Simulation summary

film of Sn(100) [I4₁/amd] on HoHg(110) [Pm3̄m], coincidence cell 2; r2SCAN+rVV10; work of interfacial separation: 1.76 J m⁻²; shortest interfacial contact distance: 2.88 Å; ΔΦ (Sn relative to HoHg): 0.299 eV
film of Ta₂C(101̄0) [P3̄m1] on HoN(100) [Fm3̄m]; r2SCAN+rVV10 (remark: this method failed a lab check: work of separation); work of interfacial separation: 2.27 J m⁻²
K₂Sc₁₂Ge₃S₁₂ (space group #12); r2SCAN; cell volume per atom: 21.2 A^3/atom
Co₂TiSi₂ (space group #139); r2SCAN; elastic tensor component C33: 366.3 GPa; elastic tensor component C44: 93.52 GPa; ν (Hill average): 0.276; vL (polycrystal): 7.538 km/s; polycrystalline shear wave velocity: 4.196 km/s; θD from the mean sound velocity: 598.5 K
NaNd₃GeS₇ (space group #173), (101̄0) facet, outermost layer S, subsurface S and Nd, from the bulk band edges; HSE06 (remark: 4f levels left out); surface electron affinity χ: 3.53 eV
MnAg2SnTe4 (space group I-42m); r2SCAN; N(E) within ~0.2 eV of EF: 0.043 states/eV per atom; spin polarization near EF: 25.50 %; largest single-site spin moment (m_max): 4.504 Bohr magnetons
Sc₄SbTe₄ (space group #12), uniaxially strained by -3% along [001]; r2SCAN (remark: without LO-TO splitting); highest-frequency Γ mode without LO–TO splitting: 231 cm⁻¹
Fe₃Co₂Ir₃ (space group #123); r2SCAN; site magnetic moment (max.): 3.08 Bohr magnetons; μ_0M_s: 1.52 T; magnitude of the spin polarization at the Fermi level: 27 %; energy by which FM order is favored over the best competing order: 8 meV per magnetic atom
film of SiO₂(101̄0) [P3₂21] on Cr₂O₃(011̄2) [R3̄c]; r2SCAN+rVV10; shortest interfacial contact distance: 1.66 Å
ScMgSn (space group #129); r2SCAN; density of states at the Fermi level with spin-orbit coupling: 0.51 per eV per atom
CuMgVO4 (space group Cmcm), Cu on Mg's site; HSE06 (remark: further charges may be stable); (0/-) level relative to the valence band maximum: 1.42 eV; (0/-) level's depth below the conduction band minimum: 1.22 eV
NiTaO(PO4)2 (space group Pnma); r2SCAN+U; cell volume per atom: 13.4 A^3/atom
Ta₂Cr₃Cu (space group #194); r2SCAN; log-log slope of magnetic moment versus volume: 15.1; bulk modulus of elasticity: 183 GPa
MgCr₂HfS₆ (space group #146); r2SCAN; single-crystal elastic constant C11: 149 GPa; single-crystal elastic constant C12: 61.1 GPa; single-crystal elastic constant C13: 63.9 GPa; single-crystal elastic constant C33: 141 GPa; single-crystal elastic constant C44: 53.6 GPa; single-crystal elastic constant C14: -8.5 GPa
Rb2NbI5Br (space group I4mm); r2SCAN+rVV10; electron effective mass in the ab plane: 1.4 m0; me*[001]: 0.84 m0
ZnGa17N18 (space group Cm), neutral N vacancy; r2SCAN; ΔM_tot per vacancy: 0.81 Bohr magnetons